formula & symmetry & system & functional & remark & result & observed \\
\hline
HfTe3 & P21/m & - & rev-vdW-DF2 & - & formation energy -0.62 eV/atom & - \\
tetragonal Fe$_{4}$Pt$_{5}$ intermetallic & I4/mmm, No. 139 & - & rVV10 & - & magnetization M 1.39 Bohr magnetons per atom & - \\
tetragonal gold silicide Au$_{4}$Si & I-42m, No. 121 & -3% uniaxial strain along [110] & r2SCAN meta-GGA & - & softest optical mode frequency at q = 0 (negative if unstable) 28.25 cm⁻¹ & - \\
orthorhombic AgC$_{4}$N$_{3}$ & Ima2, No. 46 & B$_\text{N}$ defect (site 2 of 2), 5.56% B & HSE06+D3(BJ) & - & theoretical width of the largest electronic gap close to E$_{F}$ 2.464 eV; theoretical energy gap between occupied and unoccupied states 2.033 eV & - \\
orthorhombic BaMg$_{10}$Zn$_{2}$ intermetallic & Fmmm, No. 69 & - & r2SCAN meta-GGA & - & atomic volume 23.4 Å^3/atom & - \\
amorphous Ge42As27Se31 & - & - & r2SCAN+rVV10 & a learned potential made the glass; its conductivities tend to be high & Cahill-Watson-Pohl minimum thermal conductivity at room temperature 0.40 W/mK; Cahill minimum lattice thermal conductivity κ$_{min}$ at high temperature 0.41 W/mK; P-wave velocity V$_{P}$ 3.05 km/s; transverse sound velocity 1.70 km/s & - \\
perovskite BaZrS3 & Pnma & holes & r2SCAN+SOC & The undoped crystal's own electrons and holes change the coefficient by 10 μV/K or more up to 10¹⁸ per cm³ at 900 K, and the second set's often at heavier doping and lower temperature too. Those values hang on the gap, and on giving electrons and holes the same relaxation time. r2SCAN usually makes a gap too narrow. HSE06 gives these bands a gap of 1.75 eV & Seebeck coefficient at 900 K and a carrier concentration of 1e+18 cm⁻³ 745 μV K⁻¹; Seebeck coefficient at 900 K and a carrier concentration of 1e+19 cm⁻³ 612 μV K⁻¹; Seebeck coefficient at 900 K and a carrier concentration of 1e+20 cm⁻³ 415 μV K⁻¹; Seebeck coefficient at 900 K and a carrier concentration of 1e+21 cm⁻³ 221 μV K⁻¹ & - \\
L11 PtCu & R-3m & - & r2SCAN meta-GGA & - & G 81.6 GPa; elastic modulus 218 GPa; Poisson's ratio ν 0.33; mass per unit volume 15.8 g/cc; incompressibility K 219 GPa; elastic anisotropy (universal index) 0.87 & PtCu (rhombohedral mineral, R-3m): density 15.63 g/cm³ (calculated from X-ray cell) \\
HgAl2S4 & I-4 & - & r2SCAN meta-GGA & - & energy above the ground-state hull 0.0 meV atom⁻¹; cohesive energy of the solid 3.77 eV/atom; mass per unit volume 3.99 g/cc; ΔE$_{f}$ with SOC -0.992 eV/atom & density 4.11 g/cm³ (tetragonal, chalcopyrite type, X-ray density) \\
orthorhombic hafnium zirconium aluminum nitride HfZr$_{2}$AlN & Cmcm, No. 63 & - & HSE06 hybrid DFT & - & theoretical band gap 0.00 eV & - \\
orthorhombic zirconium nickel silicide ZrNiSi & Pnma, No. 62 & - & r2SCAN+SOC & The undoped crystal's own electrons and holes change the coefficient by 10 μV/K or more up to 10²¹ per cm³ at 300 K, up to 10²¹ at 600 K and up to 10²¹ at 900 K, and the second set's often at heavier doping and lower temperature too. Those values, of which some even have their sign reversed, hang on the overlap, and on giving electrons and holes the same relaxation time. HSE06 gives these bands no gap & Seebeck coefficient at zero doping and 300 K with 1/τ(E) ∝ DOS(E) 20 μV K⁻¹; Seebeck coefficient at zero doping and 600 K with 1/τ(E) ∝ DOS(E) 2 μV K⁻¹; Seebeck coefficient at zero doping and 900 K with 1/τ(E) ∝ DOS(E) -12 μV K⁻¹ & - \\
tetragonal LaOF & - & conduction electrons & r2SCAN+SOC & - & Seebeck coefficient at room temperature and a carrier concentration of 1e+18 cm⁻³ -769 μV K⁻¹; Seebeck coefficient at room temperature and a carrier concentration of 1e+19 cm⁻³ -571 μV K⁻¹; Seebeck coefficient at room temperature and a carrier concentration of 1e+20 cm⁻³ -374 μV K⁻¹; Seebeck coefficient at room temperature and a carrier concentration of 1e+21 cm⁻³ -184 μV K⁻¹ & - \\
Cr3Te2Se2 & C2/m & spins ferromagnetic & OFR2 & - & electronic density of states near the Fermi level (within about 0.4 eV) 0.307 states/eV per atom; spin polarization near E$_{F}$ 94.71 %; maximum spin magnetic moment on a single atom 3.495 μ_B & - \\
trigonal MgGeTeO$_{6}$ & P-31c, No. 163 & Ge$_\text{Mg}$ defect & HSE06 hybrid DFT & further charges may be stable & E(0/2+) - E$_{VBM}$ 2.97 eV; E$_{CBM}$ - E(0/2+) 1.75 eV & - \\
In4NAs2Sb & I-4 & - & TASK & - & theoretical band gap 0.00 eV & - \\
hexagonal radium thorium nitride RaThN$_{2}$ & P6$_{3}$/mmc, No. 194 & neutral V$_\text{Th}$ defect, 32-atom cell & mBEEF & - & M$_{tot}$ per cell 4 μ_B; maximum spin magnetic moment on a single atom 0.410 μ_B & - \\
PtSe$_{2}$/HfNCl vdW heterojunction & - & - & r2SCAN+rVV10 & - & interlayer binding energy per unit area 12.9 meV/Å²; van der Waals gap 3.47 Å; interface dipole Δ 0.104 eV & - \\
tetragonal BaRhPb$_{3}$ intermetallic & I4mm, No. 107 & - & vdW-DF-C09 & - & atomic volume 28.9 Å^3/atom & - \\
monoclinic barium zinc tungsten oxide Ba$_{3}$ZnW$_{2}$O$_{9}$ & C2, No. 5 & - & r2SCAN+U & - & energy above the ground-state hull 46 meV atom⁻¹; mass per unit volume 8.07 g/cc & - \\
CuPbF6 & R-3 & (11-20) surface, 10.8 Å film & r2SCAN meta-GGA & - & magnetization M 0.12 Bohr magnetons per atom & - \\
monoclinic C$_{12}$H$_{13}$NO$_{5}$ & P2$_{1}$, No. 4 & - & r2SCAN+rVV10 & - & atomic volume 8.8 Å^3/atom & - \\
Li2AgPaS4 & P2/m & - & r2SCAN meta-GGA & - & mean net atomic charge of Li from Bader analysis 0.91 e; mean net atomic charge of Ag from Bader analysis 0.49 e; mean net atomic charge of Pa from Bader analysis 2.33 e; mean net atomic charge of S from Bader analysis -1.16 e & - \\
Zr2VB4 & Immm & -2.4% biaxial strain in the (001) plane & r2SCAN meta-GGA & - & atomic volume 10.8 Å^3/atom & - \\
C3H10ClN3S & P-1 & - & r2SCAN+rVV10 & - & conduction-band effective mass at 5° from [11−1] 2.9 m_e; conduction-band effective mass at 15° from [111] 3.1 m_e; conduction-band effective mass at 15° from [1−10] 8.2 m_e & - \\